Simulation summary

r2SCAN gives BaCaZr2O6 (R3, no. 146) a calculated density of 5.36 g/cm3 and a crystal binding energy relative to isolated atoms of 6.81 eV/atom. r²SCAN+rVV10 gives Ga(OH)F2 (Cc, no. 9) a net magnetic moment μ of 0.00 Bohr magnetons per atom. PBEsol predicts that TiRhAl2 (P4/mmm, no. 123) has an atomic volume of 14.6 Å^3/atom. PBE predicts that Ni2AlSi (Fm-3m, no. 225) has a calculated density of 6.21 g/cm3, an energy above the lowest-energy combination of other phases of 51 meV atom⁻¹, a crystal binding energy relative to isolated atoms of 4.90 eV/atom and a density of states at the Fermi energy of 0.30 per eV per atom.